Simulation summary

## AlIn2N2As in P3m1
BEEF-vdW results
unit cell volume: 217.1 Å³
number of atoms in the cell: 12

## FeBeZn2Si2O8 in R3
r²SCAN+U results
unit cell volume (hexagonal axes, Z = 9): 1446 Å³

## Zn2NaRbP2 in P4mm
LDA results
unit cell volume (6 atoms): 127.1 Å³

## CuMnP in P4222
r2SCAN results
unit cell volume (12 atoms): 174.4 Å³

## EuSO4 in Cmcm
PBE results
unit cell volume (Z = 4): 391.2 Å³

## Sn3SeTe2 in P-3m1
r2SCAN results
unit cell volume (6 atoms): 183.2 Å³

## lanthanum(III) tungstate in C2/c
PET-OMAD-S (machine-learned potential) results
unit cell volume (Z = 4): 1048 Å³
volume per atom: 15.41 Å³

## calcium nickel nitride in P42/mmc
PBEsol results
unit cell volume: 85.93 Å³
number of formula units Z: 2

## Co2LiSi in Fm-3m
PET-OMat-S (machine-learned potential) results
unit cell volume (16 atoms): 163.5 Å³
volume per atom: 10.22 Å³

## ZrNi3Y4O14 in R-3m
r²SCAN+U results
unit cell volume (hexagonal axes): 745.1 Å³
number of atoms in the cell: 66

## SrBaF2Cl2 in Imma
PBE results
unit cell volume (24 atoms): 538.2 Å³

## Ga3InSe4 in Pm
r2SCAN results
unit cell volume (8 atoms): 215.3 Å³
volume per atom: 26.91 Å³

## WPd7 in I4/mmm
r2SCAN results
unit cell volume (16 atoms): 239.5 Å³

## Ni4InSi in P-6m2
PBEsol results
unit cell volume: 72.41 Å³
number of atoms in the cell: 6

## WNb in Cmmm
HSE06 results
unit cell volume (Z = 2): 66.42 Å³

## wurtzite InN in P63mc
TPSS results
unit cell volume (4 atoms): 64.01 Å³

## Sc2VO5 in P1
r²SCAN+U results
unit cell volume: 440.8 Å³
number of formula units Z: 5

## corundum-type In2O3 in R-3c
LDA results
unit cell volume (hexagonal axes, 30 atoms): 376.9 Å³

## AgAu in R-3m
MACE-MPA-0 (machine-learned potential) results
unit cell volume (hexagonal axes, Z = 3): 107.7 Å³
volume per atom: 17.95 Å³

## BiCuAg in F-43m
r2SCAN results
unit cell volume: 251.6 Å³
number of atoms in the cell: 12

## Ba4NpPu3O12 in R-3
r²SCAN+U results
unit cell volume (hexagonal axes): 1025 Å³
number of formula units Z: 3

## WMo5Nb6 in Imm2
PBEsol results
unit cell volume (Z = 2): 390.9 Å³

## MnCsH3 in P63/mmc
r²SCAN+rVV10 results
unit cell volume (20 atoms): 309.8 Å³

## TiMn2Li2Se6 in P-31m
MACE-MPA-0 (machine-learned potential) results
unit cell volume: 220.2 Å³
number of atoms in the cell: 11